Calculated properties

N on Se's site in BaLaAuTeSe2 [Cmcm] (in the growth that favours it most) was studied in r2SCAN+rVV10 with HSE06 band edges (remark: further charges may be stable), where its formation energy at the VBM for charge state +1 equals 3.65 eV, its formation energy at the VBM for charge state 0 equals 3.60 eV and its formation energy at the VBM for charge state -1 equals 3.81 eV.
Within HSE, Wᵢ in Ag₆W₃O₂₀Te₄ [C2/c] is found to have a (+1/0) thermodynamic transition level above the valence band edge of 2.12 eV, a (+1/0) thermodynamic transition level below the conduction band edge of 1.77 eV, a (0/−1) thermodynamic transition level above the valence band edge of 2.67 eV and a (0/−1) thermodynamic transition level below the conduction band edge of 1.22 eV.
Au₃CuPt [C2/c] was studied in r²SCAN, where its real part of the dielectric function at 633 nm equals -7.9 and its imaginary dielectric function ε_2(633 nm) equals 15.
Within r2SCAN with HSE06 band edges, N_O in PrInO₃ (praseodymium indate) [Pnma] (site 8d at 0.2 0.56 0.69, in the growth that favours it most) (remark: further charges may be stable) is found to have a formation energy at the VBM for charge state +3 of -0.64 eV, a formation energy at the VBM for charge state +1 of 1.69 eV, a formation energy at the VBM for charge state 0 of 2.93 eV and a formation energy at the VBM for charge state -1 of 4.88 eV.